Crystal & Symmetry & Case & Theory & Remark & Result & measured \\
\hline
Mg2Sn2As3P & C2 & - & r2SCAN+rVV10 and r2SCAN & - & largest longitudinal piezoelectric stress constant 0.11 C/m²; maximum longitudinal piezoelectric coefficient d_33* 1.6 pC/N; maximum shear piezoelectric charge constant 2.9 pC/N; hydrostatic piezoelectric strain coefficient (magnitude) 0.3 pC/N; effective g_33 along the optimum direction 15.7 mV m/N; highest electromechanical coupling constant K² (thickness mode) 0.1 % & - \\
hexagonal Zr5CuBi3(11-20) slab & P63/mcm, #193 & - & r²SCAN & - & γ_surf 1.23 J m⁻² & - \\
tetragonal YZr2Ga4 & I4/mmm, #139 & - & r²SCAN & - & real permittivity ε′ at 633 nm 5.3; optical dielectric constant (imaginary part, 633 nm) 15 & - \\
LiLuNiSn & F-43m & - & r²SCAN & - & calculated E_g^dir 1.01 eV; calculated band gap including spin-orbit coupling 0.47 eV & - \\
monoclinic Pd2InAl & P21, #4 & - & r²SCAN & - & occupation n_4d per Pd atom 9.3; occupied Pd 4d band centre relative to E_F -3.39 eV; occupation n_5s per In atom 1.0; occupied In 5s band centre relative to E_F -6.32 eV; occupation n_5p per In atom 2.1; occupied In 5p band centre relative to E_F -3.72 eV & - \\
orthorhombic LaNiSi3 & Cmmm, #65 & - & r²SCAN & - & electric field gradient (EFG) V_zz at lanthanum nuclei -3.03 ×10²¹ V/m²; asymmetry parameter of the electric field gradient at La 0.42; La NQCC (absolute value) 15.1 MHz; highest ν_NQR(La) 3.18 MHz; electric field gradient (EFG) V_zz at nickel nuclei -3.93 ×10²¹ V/m²; asymmetry parameter of the electric field gradient at Ni 0.30 & - \\
monoclinic InAl3AsSb3 & Pm, #6 & - & r²SCAN & - & cell length a 7.522 Å; lattice constant b 4.343 Å; c-axis length 7.548 Å; density ρ 4.540 g/cm³; mean NN distance 2.600 Å; β (conventional cell) 109.4 degrees & - \\
orthorhombic strontium bismuth titanate & Cmcm, #63 & - & HSE06 & - & calculated electronic band gap 3.54 eV & - \\
chalcopyrite silver indium selenide & I-42d, #122 & - & r2SCAN+rVV10 & - & total magnetic moment per atom 0.00 Bohr magnetons per atom & - \\
AgZn3GaS5 & P1 & N on S's site, site 1a at 0.14 0.52 0.61 & DD-RSH-CAM & further charges may be stable & (+1/0) thermodynamic transition level above the valence band edge 0.21 eV; (+1/0) thermodynamic transition level below the conduction band edge 3.29 eV; (0/-1) thermodynamic transition level above the valence band edge 0.44 eV; (0/-1) thermodynamic transition level below the conduction band edge 3.06 eV & - \\
cubic RuPd3 & Pm-3m, #221 & - & LDA & - & formation energy per atom 0.20 eV atom⁻¹ & - \\
NiCuAl & Imma & - & PBEsol & - & lowest zone-center optical phonon frequency (negative if imaginary) -111.6 cm-1 & - \\
tetragonal Zr3Ru2Zn & P4/mmm, #123 & - & r²SCAN & - & mean net atomic charge of Zr from Bader analysis 1.44 e; mean net atomic charge of Ru from Bader analysis -1.63 e; mean net atomic charge of Zn from Bader analysis -1.06 e & - \\
BaRh2Ge4S6 & Pbca & S vacancy, site 8c at 0.0 0.55 0.0, in the growth that favours it most & r2SCAN with HSE06 band edges & - & E_form (E_F at midgap) 1.31 eV & - \\
cubic Rh4Be3Al & Im-3m, #229 & spin-orbit: if heavy & r²SCAN & - & electrical resistivity due to phonon scattering at room temperature in the direction of highest conductivity (r²SCAN plus any spin-orbit coupling correction) 4.14 uOhm cm; maximum-to-minimum directional resistivity ratio from r2SCAN with any spin-orbit coupling correction 1.00; ρ_ph(77 K) from Ziman's formula (r2SCAN, with any SOC correction) 0.46 uOhm cm; temperature coefficient of the phonon-limited resistivity at room temperature (r2SCAN, with any spin-orbit correction) 0.403 % per K; Drude relaxation time at room temperature (r2SCAN, with any spin-orbit correction) 20.9 fs; r²SCAN intraband plasma frequency with spin-orbit coupling correction, if any 7.51 eV & - \\
ScGe on AlGaAs2(001) & - & - & r²SCAN & - & interfacial energy σ -0.34 J m⁻² & - \\
cubic Sr2CoTaO6(110) slab & Fm-3m, #225 & terminated by a half layer of O over Sr2CoTaO2, from the bulk band edges & r2SCAN+U & - & surface EA 4.05 eV & - \\
ZnWO4 & P2/c & - & r2SCAN+U & - & four-phonon contribution to the total scattering rate of heat-carrying phonons at room temperature (BTE, r2SCAN+U) 7.0 %; gain in phonon thermal conductivity at room temperature with a single isotope per element (r2SCAN with a Hubbard U) 0.63 % & - \\
GaP/Al0.75Ga0.25P on GaP(001) & - & - & HSE06+SOC & - & ΔE_c (second layer relative to the first layer) -0.453 eV; ΔE_v (first layer relative to the second layer) 0.441 eV; calculated bandgap of the first layer 2.218 eV; calculated bandgap of the second layer 2.206 eV & - \\
hexagonal manganese diboride & P6/mmm, #191 & non-spin-polarized & r²SCAN & - & density ρ 5.78 g/cm³; cohesive energy 5.18 eV atom⁻¹; density of states at the Fermi energy 1.467 per eV per atom & MnB2 (P6/mmm): density 5.3 g/cm³ \\
triclinic lithium cadmium borate & P-1, #2 & - & r²SCAN & - & compression modulus 87 GPa & - \\
half-Heusler ScNiBi & - & - & r2SCAN+rVV10 & - & density ρ 8.78 g/cm³; E_hull (compound itself excluded from the hull) -139 meV/atom; cohesive energy 4.60 eV atom⁻¹ & - \\
monoclinic Ca2InMoO6 & C2/m, #12 & - & r2SCAN+U & - & mean Ca Bader volume 12.1 Å3; mean In Bader volume 11.2 Å3; mean Mo Bader volume 9.2 Å3; mean O Bader volume 13.5 Å3 & - \\
cubic indium monosulfide & Fm-3m, #225 & - & r²SCAN & - & formation energy per atom -0.54 eV atom⁻¹ & InS (Pnnm): formation enthalpy -133.9 kJ/mol (298 K) \\